{"formula": "rhombohedral Nb3MoO6", "sg": "R3", "xc": "r²SCAN", "unit cell volume (hexagonal axes, 30 atoms) [Å³]": 338.9, "volume per atom [Å³]": 11.30}
{"formula": "Cd3Sn2TeI4Br4", "sg": "P3m1", "xc": "r2SCAN+rVV10", "cell volume V [Å³]": 476.6, "number of formula units Z": 1, "volume per atom [Å³]": 34.04}
{"formula": "monoclinic NbMoCu2Al4", "sg": "C2", "xc": "r2SCAN+SOC", "volume of the conventional unit cell [Å³]": 699.6, "number of atoms in the cell": 48}
{"formula": "hexagonal YZnGe", "sg": "P-62m", "xc": "GGA-PBE", "cell volume V (Z = 3) [Å³]": 182.3, "volume per atom [Å³]": 20.26}
{"formula": "Sc3Ru2Ag3", "sg": "P4/mmm", "xc": "r²SCAN", "volume of the unit cell (8 atoms) [Å³]": 139.2}
{"formula": "cubic ZnAl2Se4", "sg": "Fd-3m", "xc": "r2SCAN+rVV10", "unit cell volume [Å³]": 1176, "number of formula units Z": 8}
{"formula": "trigonal Be2AsI", "sg": "P3m1", "xc": "r2SCAN+D3(BJ)", "unit cell volume (Z = 1) [Å³]": 87.13, "volume per atom [Å³]": 21.78}
{"formula": "Gd2OsC4", "sg": "Ibam", "xc": "PBE+U", "volume of the unit cell [Å³]": 402.4, "number of atoms in the cell": 28, "volume per atom [Å³]": 14.37}
{"formula": "tetragonal Cs4Li4PoTe3", "sg": "I4mm", "xc": "vdW-DF-C09", "volume of the conventional unit cell [Å³]": 826.9, "number of formula units Z": 2}
{"formula": "rhombohedral Al5P2As2Sb", "sg": "R3m", "xc": "r²SCAN", "cell volume V (hexagonal axes) [Å³]": 693.5, "number of atoms in the cell": 30, "volume per atom [Å³]": 23.12}
{"formula": "orthorhombic Ta3N5", "sg": "Imm2", "xc": "PET-OMAD-S+D3(BJ) (machine-learned potential)", "unit cell volume [Å³]": 177.4, "number of formula units Z": 2}
{"formula": "cubic LiHgN", "sg": "F-43m", "xc": "r²SCAN", "unit cell volume (Z = 4) [Å³]": 161.8}
{"formula": "tetragonal Mn6C2O", "sg": "P42/mnm", "xc": "HSE06", "remark": "doubtful: the cell isn't fully relaxed", "unit cell volume (18 atoms) [Å³]": 235.7}
{"formula": "monoclinic KSbSe2", "sg": "C2/c", "xc": "PET-MAD-S 1.6 (machine-learned potential)", "volume of the unit cell [Å³]": 536.4, "number of formula units Z": 4, "volume per atom [Å³]": 33.53}
{"formula": "hexagonal Hf2TiN3", "sg": "P63mc", "xc": "r²SCAN", "unit cell volume (Z = 2) [Å³]": 131.2}
{"formula": "L12 FeNi3", "sg": "Pm-3m", "xc": "revPBE", "unit-cell volume [Å³]": 45.48, "number of formula units Z": 1}